DFT results

## Mg2Zr5O12 [P-1]
r2SCAN+rVV10 results
shear modulus: 78 GPa
E: 206 GPa

## Na2PuAlH8 [P2/m]
r2SCAN shifted to the HSE06 gap results
refractive index n at 6° from [100] (λ = 589 nm): 0.91
b-axis refractive index at 589 nm: 2.07
principal refractive index at 589 nm (axis nearly normal to the ab plane): 2.26

## LaAuGa [Pnma]
DFT-r2SCAN results
L* (CIELAB colour): 78
colour parameter a*: -4
b* value: 4
CIELAB chroma: 6

## alpha-quartz SiO2 [P3121]
DFT-r2SCAN results
shear modulus: 44 GPa
E: 96 GPa
lab value: shear modulus = 45 GPa (quartz, isotropic polycrystalline average), Young's modulus = 76 GPa (quartz, single crystal, whisker, along whisker axis)

## LiEuPSe4 [Ama2]
HSEsol results
remark: in its own antiferromagnetic order
net magnetization: 0.00 μ_B/atom

## Ti5C4O [Immm]
DFT-r2SCAN results
mean Ti Bader volume: 7.9 Å3
mean C Bader volume: 12.5 Å3
mean O Bader volume: 11.0 Å3

## R3m NiS(02-21) on P41212 SiO2(100)
r2SCAN+rVV10 results
minimum distance across the interface d_min: 1.78 angstrom

## chalcopyrite CuGaSe2 [I-42d], +1.6% uniaxial strain along [100]
WC results
remark: doubtful: the gap is so narrow that the bands may be crossed or inverted
computed lowest direct bandgap: 0.068 eV
lab value: unstrained CuGaSe2 (I-42d): band gap = 1.6 eV

## VRuIrAl [F-43m]
DFT-r2SCAN results
local magnetic moment on V: 1.00 Bohr magnetons
local magnetic moment on Ru: -0.08 Bohr magnetons

## Y5Sc3Bi6As2 [R-3m]
BEEF-vdW results
computed electronic band gap: 0.00 eV

## Ge4TeSe3 [R-3m]
DFT-HSE06 results
computed electronic band gap: 0.24 eV

## CoSbAsO6 [P-31c], at 300 K
r2SCAN+U results
frequency below which phonons contribute 50% of κ_L in 100 nm grains: 107 cm-1
frequency below which phonons contribute 90% of κ_L in 100 nm grains: 285 cm-1

## Cd7Se6Te [R3m]
Stillinger-Weber (force field) results
mean atomic volume: 28.5 Å³ per atom

## Ta2W2O11 [R-3m]
r2SCAN+rVV10 results
remark: has imaginary modes
wavenumber of the most imaginary phonon mode: -34 cm-1
high-frequency edge of the phonon DOS: 1079 cm-1
frequency of the uppermost LO branch as q → 0: 1079 cm-1

## IrRh4In5(110) slab [P4/mmm], 8.8 Å film
DFT-HSE06 results
remark: doubtful: it includes the strain energy of another functional's geometry
γ_surf: 1.39 J/m^2

## Cu2ZnSnS4 [I-42m], neutral Cu vacancy, Cu-rich
DFT-r2SCAN results
energy of formation with atoms fixed at their unrelaxed positions: 0.76 eV

## Y5Co [C2/m]
DFT-r2SCAN results
remark: metallic, and in good metals electrons carry most of the heat
bulk modulus divided by modulus of rigidity: 1.56
longitudinal speed of sound: 4.08 km s⁻¹
shear wave velocity: 2.40 km s⁻¹
Debye sound velocity v_D: 2.66 km s⁻¹
Debye temp.: 258 K
κ_min: 0.52 W/m-K

## gamma-Sr2GeSe4, at 300 K
r2SCAN+rVV10 results
grain-interior phonon thermal conductivity parallel to a at 100 nm grain size: 0.55 W/m-K
lattice thermal conductivity along the b axis within a single 100 nm grain: 0.52 W/m-K
intragranular κ_lat along the c axis (grain size 100 nm): 0.56 W/m-K

## B3PN2 [Cmcm]
r2SCAN+rVV10 results
crystallographic density D_x: 2.253 g/cc
average nearest-neighbor distance ⟨d_NN⟩: 1.535 angstrom
cell parameter a: 8.234 angstrom
b lattice parameter: 4.746 angstrom
unit-cell parameter c: 6.896 angstrom
average distance between N and its 3 nearest neighbours: 1.479 angstrom

## LiFeI4 [P-42c]
r2SCAN+U+rVV10 shifted to the HSE06 gap results
computed onset–gap separation (E_onset − E_gap): 0.06 eV
energy at which direct absorption first reaches 10 per micrometre: 2.49 eV
direct optical absorption coefficient α at λ = 589 nm: 0.00 per μm
ideal solar cell efficiency for a 0.5 μm thick absorber with direct absorption only: 16.5 %

## La3Ag4Ga4 [Immm]
DFT-r2SCAN results
volume-normalised absorption cross-section of a small spherical particle in water over 400–700 nm: 25 μm²/μm³
volume-normalised absorption cross-section of a small spherical particle in water over 700–1350 nm: 7.4 μm²/μm³

## Pt3In8Ga [Pm-3m]
DFT-r2SCAN results
DOS at E_F with SOC: 0.33 per eV per atom

## SrY2Ag3 [P4/mmm]
DFT-r2SCAN results
principal EFG component V_zz at the Sr site: -4.14 ×10²¹ V/m²
(V_xx − V_yy)/V_zz at the Sr site: 0.00
absolute value of the nuclear quadrupole coupling constant of strontium: 30.6 MHz
highest nuclear quadrupole resonance frequency of strontium: 5.09 MHz
principal EFG component V_zz at the Y site: 1.48 ×10²¹ V/m²
(V_xx − V_yy)/V_zz at the Y site: 0.00

## Zr4Ta4SiGe3 [Pm]
HISS results
computed electronic band gap: 0.00 eV